When DyKO₁₂P₄ [C2/c] is calculated with r2SCAN (remark: 4f levels left out), the calculated Eg^dir is 6.29 eV. When Bi₃Na₄Pb [Pmma] is calculated with r2SCAN+rVV10, the formation energy from the elements is -0.34 eV per atom. We ran PBEsol on Be₇HgS₆Se₂ [P3m1] and found that its calculated Eg is 1.18 eV. We ran PBEsol+DMFT on Fe2AlGaGe2 [P4mm] and found that its largest persistent d-electron local moment in the paramagnet is 0.263 Bohr magnetons, its largest instantaneous d-shell magnetic moment is 1.679 Bohr magnetons and its m*/m_band is 1.353. When MnNa₃Pu₂S₆ [C2/m] is calculated with r2SCAN, the calculated SOC-corrected band gap is 0.00 eV. We ran r2SCAN+rVV10 on Ru(0001) on baddeleyite-structured HfO₂(111) (remark: this method failed a lab check: a work of adhesion's change between two substrates) and found that its work of interfacial separation per unit area is 1.48 J m-2, its metal–substrate work of adhesion Wa (not exceeding 2σ_metal) is 1.48 J m-2 and its Young contact angle θY is 123 deg. When the (001) Ca₂Sb surface [I4/mmm] (outermost layer Ca, subsurface Sb) is calculated with r2SCAN+rVV10, the outward displacement of the outermost Ca atoms relative to the slab centre is -0.10 Å. When Ba₂O₄Th [Pbam] is calculated with r2SCAN shifted to the HSE06 gap, the n∞ is 1.93, the electronic dielectric constant is 3.72, the refractive index at 589 nm is 1.96, the Δn(λ → ∞) is 0.033, the double refraction for 589 nm light is 0.037 and the Abbe number is 38. When Al₄CoPt₃ [Im-3m] is calculated with r2SCAN, the mass density is 11.28 g/cm3, the energy relative to the most stable decomposition products is 80 meV/atom, the cohesive energy per atom is 5.40 eV per atom and the total density of states (TDOS) at EF is 0.28 per eV per atom. When NaGdPd2F8 [I422] is calculated with r2SCAN, the calculated Eg is 1.41 eV. We ran r2SCAN on Au₂Ni₃Sn₂ [R-3m] and found that its G is 36.3 GPa, its Young's modulus is 100 GPa, its Poisson ratio is 0.38, its mass density is 12.2 g/cm3, its B is 142 GPa and its AU is 0.55. When Nd2O2Se [P-3m1] (at 600 K) is calculated with r2SCAN, the κ_lat (a axis) is 6.9 W/mK, the κL,b is 6.9 W/mK and the κL along c is 4.7 W/mK. We ran r2SCAN+rVV10 on Sr2AgSi [R3m] and found that its volume is 34.3 A^3/atom. We ran HSE06 on O₈P₂PbV [C2/m] and found that its largest absolute integrated magnetization in any V atomic sphere is 0.79 Bohr magnetons. When Ca₂HfMoO₆ [P2₁/c] is calculated with r2SCAN+U, the average Ca vibrational frequency ωav is 207 cm⁻¹, the average Hf vibrational frequency ωav is 164 cm⁻¹, the average Mo vibrational frequency ωav is 251 cm⁻¹ and the average O vibrational frequency ωav is 413 cm⁻¹. When Ca₂S₂Se₂Zr [I4/mmm] is calculated with PET-OMat-S (machine-learned potential) (remark: without LO-TO splitting), the highest phonon wavenumber at q = 0 (without LO–TO splitting) is 385 cm⁻¹. When IrSr₃Zn₃ [C2/m] is calculated with r2SCAN, the formation energy from the elements is -0.29 eV per atom. When Cu₄Ga₄Sr₃ [I-43m] is calculated with r2SCAN, the per-atom electron population of the occupied Cu(3d) states is 9.7, the copper 3d band centre (filled states only, Fermi level at zero) is -3.23 eV, the per-atom electron population of the occupied Ga(4s) states is 1.5, the gallium 4s band centre (filled states only, Fermi level at zero) is -6.20 eV, the per-atom electron population of the occupied Ga(4p) states is 2.8 and the gallium 4p band centre (filled states only, Fermi level at zero) is -1.96 eV. When Pnma PtSi(101) on P63/mmc InSe(0001) is calculated with r2SCAN+rVV10 (remark: this method failed a lab check: work of separation), the interface separation energy is 0.432 J m-2. When La3N2S [P-3m1] is calculated with r2SCAN, the bare plasma frequency ωpl is 3.31 eV, the root-mean-square Fermi velocity is 6.24 ×10⁵ m/s, the resistivity–mean free path product (ρλ) is 28.3 ×10⁻¹⁶ Ω m², the lowest plasma frequency ωp is 1.55 eV, the Drude plasma energy (maximum over directions) is 3.90 eV and the ρ × λ (best axis) is 20.5 ×10⁻¹⁶ Ω m². We ran r2SCAN+rVV10 on ordered AuInSe₀.₅S₁.₅ [C2] and found that its effective hole mass along a direction tilted 12° from the c axis is 1.5 m0, its m*h,b is 1.6 m0 and its hole mass 12° off the bc-plane normal is 2.5 m0. We ran r2SCAN on Ag5Au4Zn2 [P2/m] and found that its bare plasma frequency ωpl is 6.14 eV, its root-mean-square Fermi velocity is 9.65 ×10⁵ m/s, its resistivity–mean free path product (ρλ) is 13.7 ×10⁻¹⁶ Ω m², its lowest plasma frequency ωp is 5.56 eV, its Drude plasma energy (maximum over directions) is 6.55 eV and its ρ × λ (best axis) is 10.9 ×10⁻¹⁶ Ω m². When Nb6InSn [Pm-3] (-2% uniaxial strain along [001]) is calculated with r2SCAN (remark: doubtful), the energy relative to the unstrained structure is 2.656 meV/atom. We ran r2SCAN+rVV10 on BiCa₂MgSb [Cmc2₁] (300 K) and found that its lattice thermal conductivity (kL) is 1.2 W/mK, its phonon thermal conductivity of the isotopically pure crystal is 1.2 W/mK, its κL at 100 nm grain size is 0.82 W/mK, its lattice thermal diffusivity αL is 0.88 mm²/s, its isochoric heat capacity per unit volume is 1.32 MJ/(m³ K) and its heat-capacity-weighted relative anharmonic linewidth (% of phonon frequency) is 3.1.